Simulation summary

hexagonal Zr2In (P63/mmc, No. 194), neutral H at an interstitial site (H_{i}), supercell size: 36 atoms, chemical potential limit: Zr-rich; AM05 (remark: doubtful: it includes the strain energy of another functional's geometry); E_form -0.5 eV
hexagonal Sc3P2Bi (P63/mmc, No. 194), neutral Sc vacancy (VSc) (3-fold site), 36-atom cell, chemical potentials of the pure elements; DFT (r2SCAN); E_form 3.7 eV